Simulation summary

Calculations on BaPdZnIn2 (P4/nmm) with DFT (r2SCAN) yield an electrons per atom (filled shells, In 5s) of 1.4, a band centre from the Fermi level (filled shells, In 5s) of -5.40 eV, an electrons per atom (filled shells, In 5p) of 2.5 and a band centre from the Fermi level (filled shells, In 5p) of -2.17 eV.

Calculations on LaNiAuAl5 (Imm2) with DFT (r2SCAN) yield an electrons per atom (filled shells, La 5d) of 2.2, a band centre from the Fermi level (filled shells, La 5d) of -2.59 eV, an electrons per atom (filled shells, La 4f) of 0.2, a band centre from the Fermi level (filled shells, La 4f) of -1.60 eV, an electrons per atom (filled shells, Ni 3d) of 8.9 and a band centre from the Fermi level (filled shells, Ni 3d) of -2.47 eV.

With r2SCAN+rVV10, we obtain for Cs2PaSeI5 (I4mm) an electrons per atom (filled shells, Cs 5p) of 6.0, a band centre from the valence band top (filled shells, Cs 5p) of -7.73 eV, an electrons per atom (filled shells, Pa 6d) of 2.9, an electrons per atom (filled shells, Pa 5f) of 1.7, a band centre from the valence band top (filled shells, Pa 5f) of -0.90 eV and an electrons per atom (filled shells, Se 4p) of 4.4.

With r2SCAN+rVV10, we obtain for La5P4S (I4/mmm) an electrons per atom (filled shells, La 5d) of 1.9, an electrons per atom (filled shells, La 4f) of 0.2, a band centre from the Fermi level (filled shells, La 4f) of -2.08 eV, an electrons per atom (filled shells, P 3p) of 3.9, a band centre from the Fermi level (filled shells, P 3p) of -2.22 eV and an electrons per atom (filled shells, S 3p) of 4.6.

With DFT (r2SCAN), we obtain for La2Pt4InSn (P-3m1) an electrons per atom (filled shells, Sn 5p) of 2.7 and a band centre from the Fermi level (filled shells, Sn 5p) of -3.60 eV.

With r2SCAN+U, we obtain for Ce2NCl3 (Ibam) an electrons per atom (filled shells, Cl 3p) of 5.4 and a band centre from the valence band top (filled shells, Cl 3p) of -4.28 eV.

With DFT (r2SCAN), we obtain for LaSc2Pd4Al (R-3m) an electrons per atom (filled shells, La 5d) of 2.1, a band centre from the Fermi level (filled shells, La 5d) of -1.89 eV, an electrons per atom (filled shells, La 4f) of 0.1, a band centre from the Fermi level (filled shells, La 4f) of -1.83 eV, an electrons per atom (filled shells, Sc 3d) of 1.7 and a band centre from the Fermi level (filled shells, Sc 3d) of -2.42 eV.

Calculations on Ni3(P2O7)2 (P2_1/c) with r2SCAN+U yield an electrons per atom (filled shells, Ni 3d) of 8.1, a band centre from the Fermi level (filled shells, Ni 3d) of -3.23 eV, an electrons per atom (filled shells, P 3p) of 1.1, a band centre from the Fermi level (filled shells, P 3p) of -5.85 eV, an electrons per atom (filled shells, O 2p) of 5.0 and a band centre from the Fermi level (filled shells, O 2p) of -3.54 eV.

Calculations on Zr4TiTe8 (R-3m) with r2SCAN+rVV10 yield an electrons per atom (filled shells, Zr 4d) of 3.0, a band centre from the Fermi level (filled shells, Zr 4d) of -3.03 eV, an electrons per atom (filled shells, Ti 3d) of 2.9, a band centre from the Fermi level (filled shells, Ti 3d) of -1.89 eV, an electrons per atom (filled shells, Te 5s) of 1.8 and a band centre from the Fermi level (filled shells, Te 5s) of -11.71 eV.

With DFT (r2SCAN), we obtain for ThNiSiH (P3m1) an electrons per atom (filled shells, Th 6d) of 2.8, a band centre from the Fermi level (filled shells, Th 6d) of -2.94 eV, an electrons per atom (filled shells, Th 5f) of 0.6, a band centre from the Fermi level (filled shells, Th 5f) of -1.71 eV, an electrons per atom (filled shells, Ni 3d) of 8.8 and a band centre from the Fermi level (filled shells, Ni 3d) of -2.03 eV.

With DFT (r2SCAN), we obtain for Sr2Au3Ga4Ge (P-4m2) an electrons per atom (filled shells, Au 5d) of 9.6, a band centre from the Fermi level (filled shells, Au 5d) of -5.13 eV, an electrons per atom (filled shells, Ga 4s) of 1.4, a band centre from the Fermi level (filled shells, Ga 4s) of -6.30 eV, an electrons per atom (filled shells, Ga 4p) of 2.4 and a band centre from the Fermi level (filled shells, Ga 4p) of -3.12 eV.

Calculations on Rb4IBr2Cl (Imma) with r2SCAN+rVV10 yield an electrons per atom (filled shells, Rb 4p) of 6.0, a band centre from the valence band top (filled shells, Rb 4p) of -9.13 eV, an electrons per atom (filled shells, I 5p) of 5.7, a band centre from the valence band top (filled shells, I 5p) of -0.35 eV, an electrons per atom (filled shells, Br 4p) of 5.8 and a band centre from the valence band top (filled shells, Br 4p) of -0.78 eV.

With DFT (r2SCAN), we obtain for hurlbutite (CaBe2(PO4)2) an electrons per atom (filled shells, P 3p) of 1.1, a band centre from the valence band top (filled shells, P 3p) of -5.16 eV, an electrons per atom (filled shells, O 2p) of 5.1 and a band centre from the valence band top (filled shells, O 2p) of -2.78 eV.

Calculations on C20H26N4NiO8 (P-1) with r2SCAN+rVV10 yield an electrons per atom (filled shells, C 2p) of 2.7, a band centre from the valence band top (filled shells, C 2p) of -6.14 eV, an electrons per atom (filled shells, O 2p) of 4.5 and a band centre from the valence band top (filled shells, O 2p) of -5.16 eV.

With DFT (r2SCAN), we obtain for BaAu6Ge3 (R3) an electrons per atom (filled shells, Ge 4p) of 3.0 and a band centre from the Fermi level (filled shells, Ge 4p) of -3.65 eV.

With DFT (r2SCAN), we obtain for YRuSb (Pnma) an electrons per atom (filled shells, Y 4d) of 2.2, a band centre from the Fermi level (filled shells, Y 4d) of -2.43 eV, an electrons per atom (filled shells, Ru 4d) of 7.6, a band centre from the Fermi level (filled shells, Ru 4d) of -2.11 eV, an electrons per atom (filled shells, Sb 5s) of 1.4 and a band centre from the Fermi level (filled shells, Sb 5s) of -10.32 eV.

Calculations on TiAl (Pmma) with DFT (r2SCAN) yield an electrons per atom (filled shells, Ti 3d) of 3.0, a band centre from the Fermi level (filled shells, Ti 3d) of -1.62 eV, an electrons per atom (filled shells, Al 3p) of 2.4 and a band centre from the Fermi level (filled shells, Al 3p) of -3.24 eV.

With DFT (r2SCAN), we obtain for HfTiGe2O8 (I-4m2) an electrons per atom (filled shells, Ge 4p) of 0.9, a band centre from the valence band top (filled shells, Ge 4p) of -3.85 eV, an electrons per atom (filled shells, O 2p) of 5.0 and a band centre from the valence band top (filled shells, O 2p) of -2.27 eV.

Calculations on ScCu4Zn4 (I4/mmm) with DFT (r2SCAN) yield an electrons per atom (filled shells, Sc 3d) of 2.2, a band centre from the Fermi level (filled shells, Sc 3d) of -2.09 eV, an electrons per atom (filled shells, Cu 3d) of 9.8, a band centre from the Fermi level (filled shells, Cu 3d) of -3.30 eV, an electrons per atom (filled shells, Zn 3d) of 10 and a band centre from the Fermi level (filled shells, Zn 3d) of -7.65 eV.

Calculations on Sr2Ag5Zn4 (Fmmm) with DFT (r2SCAN) yield an electrons per atom (filled shells, Ag 4d) of 9.9, a band centre from the Fermi level (filled shells, Ag 4d) of -5.12 eV, an electrons per atom (filled shells, Zn 3d) of 10 and a band centre from the Fermi level (filled shells, Zn 3d) of -7.52 eV.

With r2SCAN+rVV10, we obtain for Rb2CuSbCl6 (Fm-3m) an electrons per atom (filled shells, Rb 4p) of 6.0, a band centre from the valence band top (filled shells, Rb 4p) of -11.44 eV, an electrons per atom (filled shells, Cu 3d) of 9.8, a band centre from the valence band top (filled shells, Cu 3d) of -1.45 eV, an electrons per atom (filled shells, Sb 5s) of 1.9 and a band centre from the valence band top (filled shells, Sb 5s) of -8.61 eV.

Calculations on AgPdS4 (P2/c) with DFT (r2SCAN) yield an electrons per atom (filled shells, Ag 4d) of 9.8, a band centre from the Fermi level (filled shells, Ag 4d) of -3.75 eV, an electrons per atom (filled shells, Pd 4d) of 9.0, a band centre from the Fermi level (filled shells, Pd 4d) of -2.86 eV, an electrons per atom (filled shells, S 3p) of 4.3 and a band centre from the Fermi level (filled shells, S 3p) of -3.82 eV.

With r2SCAN+rVV10, we obtain for BaSrMgBi2 (Cmc21) an electrons per atom (filled shells, Ba 5p) of 6.0, a band centre from the valence band top (filled shells, Ba 5p) of -13.94 eV, an electrons per atom (filled shells, Bi 6s) of 1.8, a band centre from the valence band top (filled shells, Bi 6s) of -10.17 eV, an electrons per atom (filled shells, Bi 6p) of 4.9 and a band centre from the valence band top (filled shells, Bi 6p) of -1.58 eV.

Calculations on SrIrInGa (R3m) with DFT (r2SCAN) yield an electrons per atom (filled shells, Ga 4s) of 1.2, a band centre from the Fermi level (filled shells, Ga 4s) of -6.74 eV, an electrons per atom (filled shells, Ga 4p) of 2.3 and a band centre from the Fermi level (filled shells, Ga 4p) of -3.14 eV.